First-principles data

formula  symmetry  functional  result
zinc sulfide  P63mc, no. 186  r²SCAN  volume of the unit cell 625.7 Å³; number of atoms in the cell 32
Sr2Ir  Fm-3m, no. 225  GGA-PBEsol  unit cell volume 363.8 Å³; number of formula units Z 4
FePSe  P21/c, no. 14  GGA-PBEsol  cell volume 169.7 Å³; number of formula units Z 4
wurtzite cadmium sulfide  -  PBE+D3  unit cell volume (4 atoms) 99.92 Å³; volume per atom 24.98 Å³